Computed values

Compound; Space group; Theory; Result
AlGaInAs₃; P3m1; GFN1-xTB (tight binding); cell volume (6 atoms) 143.0 Å³
Ga₂AlZn₃Y₆; Immm; r²SCAN; cell volume (24 atoms) 546.7 Å³
K2HgSiS4; I-42m; HISS+SOC; "cell volume 441.6 Å³; number of atoms in the cell 16; volume per atom 27.60 Å³"
ZnK₂Cl₂F₂; I4/mmm; r²SCAN; cell volume (14 atoms) 274.7 Å³
CsZnBiF6; P312; r²SCAN; "cell volume 188.5 Å³; number of atoms in the cell 9"
SnAu₆AgBa₂; C2/m; r²SCAN; "cell volume (Z = 2) 522.8 Å³; volume per atom 26.14 Å³"
AgPt₂IrO₆; R3; r²SCAN; "cell volume (hexagonal axes) 352.9 Å³; number of atoms in the cell 30"
filled skutterudite Ru₄YP₁₂; -; GGA-PBEsol; "cell volume 512.2 Å³; number of formula units Z 2; volume per atom 15.06 Å³"
Co₂SbAsS₂; P2₁; HSE; cell volume (Z = 2) 184.2 Å³
Ba2CoIn; R3m; HSE; "cell volume (hexagonal axes) 478.9 Å³; number of atoms in the cell 12"
Ru₂La₂Ge₂B; C2/m; r²SCAN; "cell volume 281.7 Å³; number of atoms in the cell 14"
ordered Cs₀.₅Rb₀.₅Sr₀.₅Ca₀.₅As; Pmm2; r²SCAN; cell volume (6 atoms) 230.4 Å³